formula, symmetry, case, functional, remark, result
infinite-layer SrCuO2, P4/mmm, +3.6% uniaxial strain along [110], PBEsol+DMFT, -, electronic heat capacity coefficient γ 2.452 mJ/(mol K²)
Y₆Sb₂AsTe₃, C2/m, -, r2SCAN+rVV10, -, energy above hull 10 meV/atom; cohesive energy 5.12 eV/atom; states at Fermi level 0.34 per eV per atom; unenhanced Sommerfeld coefficient 9.6 mJ/(mol K²); density 6.00 g/cm³; formation energy with spin-orbit coupling -1.600 eV/atom
BaYMn4P4, P4/mmm, at 1.5 GPa, PBEsol+DMFT, -, electronic heat capacity coefficient γ 87.86 mJ/(mol K²)
HfNb₃Zn₈, P3m1, -, r2SCAN, -, energy above hull 15 meV/atom; cohesive energy 3.35 eV/atom; states at Fermi level 0.49 per eV per atom; unenhanced Sommerfeld coefficient 13.8 mJ/(mol K²); density 8.98 g/cm³; formation energy with spin-orbit coupling -0.231 eV/atom
barium borophosphate (BaBPO5), P3₁21, -, r2SCAN, -, isochoric heat capacity (50 K) 24.8 J/(mol K); isochoric heat capacity (100 K) 53.6 J/(mol K); isochoric heat capacity (200 K) 93.6 J/(mol K); isochoric heat capacity (298 K) 122.4 J/(mol K); isochoric heat capacity (600 K) 168.0 J/(mol K); isochoric heat capacity (1000 K) 186.4 J/(mol K)
La3Au4Al4, Immm, -, r2SCAN, -, energy above hull 9 meV/atom; cohesive energy 4.44 eV/atom; states at Fermi level 0.64 per eV per atom; unenhanced Sommerfeld coefficient 16.5 mJ/(mol K²); density 8.61 g/cm³; formation energy with spin-orbit coupling -0.849 eV/atom
CaNiCu, Imma, -, r2SCAN, -, energy above hull 7 meV/atom; cohesive energy 3.65 eV/atom; states at Fermi level 0.33 per eV per atom; unenhanced Sommerfeld coefficient 2.34 mJ/(mol K²); density 5.67 g/cm³
Pd₃Pt₄Zn₂, C2/m, -, r2SCAN, -, energy above hull 49 meV/atom; cohesive energy 4.51 eV/atom; states at Fermi level 0.79 per eV per atom; unenhanced Sommerfeld coefficient 16.74 mJ/(mol K²); density 15.38 g/cm³; formation energy with spin-orbit coupling -0.287 eV/atom
La₅Al₅Sn, P-6m2, -, r2SCAN, -, energy above hull 11 meV/atom; cohesive energy 4.30 eV/atom; states at Fermi level 0.74 per eV per atom; unenhanced Sommerfeld coefficient 19.2 mJ/(mol K²); density 5.41 g/cm³; formation energy with spin-orbit coupling -0.581 eV/atom
MnCoGa, I4mm, -, "r2SCAN, quasi-harmonic to first order, at constant pressure, with the electrons' part, if any", -, heat capacity at constant pressure at 300 K by r2SCAN 71.4 J/(mol K)
Ba₂CuCoN₂, P2₁/c, -, "PET-OMat, harmonic, on a structure that the potential relaxed and DFT didn't", -, ratio of the lowest phonon gap's upper edge to its lower (1 if there is no gap) by a learned potential 1.06; zero-point energy by a learned potential 43.5 meV per atom; vibrational entropy at 298 K by a learned potential 196.2 J/(mol K)
Ru₂BiO₆, P-31m, +2% biaxial strain in the (0001) plane, PBEsol+DMFT, -, electronic heat capacity coefficient γ 64.782 mJ/(mol K²)
FeCo₂Ir, P4/mmm, -, r2SCAN, -, energy above hull 40 meV/atom; cohesive energy 5.39 eV/atom; states at Fermi level 0.66 per eV per atom; unenhanced Sommerfeld coefficient 6.20 mJ/(mol K²); density 12.27 g/cm³; formation energy with spin-orbit coupling -0.077 eV/atom
Ba₂PdAg, P2₁/m, -, r2SCAN, -, energy above hull 1 meV/atom; cohesive energy 3.19 eV/atom; states at Fermi level 0.61 per eV per atom; unenhanced Sommerfeld coefficient 5.80 mJ/(mol K²); density 6.07 g/cm³
Fe₈Co₂Zn, C2/m, -, r2SCAN, -, energy above hull 46 meV/atom; cohesive energy 4.44 eV/atom; states at Fermi level 0.40 per eV per atom; unenhanced Sommerfeld coefficient 10.4 mJ/(mol K²); density 8.12 g/cm³
glassy 25La₂O₃–38.7ZrO₂–36.2TiO₂ (mol%), -, -, r2SCAN+rVV10, a learned potential made the glass, vibrational entropy at 300 K 2.53 k_B per atom; zero-point energy 63.5 meV/atom
HgNp2Cl7, Cmmm, -, r2SCAN+rVV10, -, energy above hull 189 meV/atom; cohesive energy 3.96 eV/atom; states at Fermi level 0.52 per eV per atom; unenhanced Sommerfeld coefficient 12.2 mJ/(mol K²); density 4.89 g/cm³; formation energy with spin-orbit coupling -1.940 eV/atom
Hf₃Al₃N, Fd-3m, -, r2SCAN, -, energy above hull 37 meV/atom; cohesive energy 5.82 eV/atom; states at Fermi level 0.41 per eV per atom; unenhanced Sommerfeld coefficient 6.72 mJ/(mol K²); density 9.41 g/cm³; formation energy with spin-orbit coupling -0.875 eV/atom
SrMnO(BO₃), Pnma, -, r2SCAN+U, -, vibrational entropy (50 K) 7.7 J/(mol K); vibrational entropy (100 K) 30.8 J/(mol K); vibrational entropy (200 K) 80.5 J/(mol K); vibrational entropy (298 K) 123.2 J/(mol K); vibrational entropy (600 K) 219.8 J/(mol K); vibrational entropy (1000 K) 301.7 J/(mol K)
Bi₂CoO₆, P321, -, r2SCAN+U, -, energy above hull 44 meV/atom; states at Fermi level 0.34 per eV per atom; unenhanced Sommerfeld coefficient 7.20 mJ/(mol K²); density 8.60 g/cm³; formation energy with spin-orbit coupling -0.987 eV/atom
Ba2SrBi2, Cmc21, -, r2SCAN+rVV10, -, vibrational entropy (50 K) 69.0 J/(mol K); vibrational entropy (100 K) 138.5 J/(mol K); vibrational entropy (200 K) 220.0 J/(mol K); vibrational entropy (298 K) 269.0 J/(mol K); vibrational entropy (600 K) 355.5 J/(mol K); vibrational entropy (1000 K) 419.0 J/(mol K)
Y2NiAl4Si2, I4/mmm, -, PBEsol+DMFT, -, electronic heat capacity coefficient γ 7.380 mJ/(mol K²)
Pd₃Zn₂, P4/mmm, -, r2SCAN, -, energy above hull 27 meV/atom; cohesive energy 3.55 eV/atom; states at Fermi level 0.28 per eV per atom; unenhanced Sommerfeld coefficient 3.35 mJ/(mol K²); density 10.57 g/cm³
Ru3Sb, P63/mmc, -, PBEsol+DMFT, -, electronic heat capacity coefficient γ 23.216 mJ/(mol K²)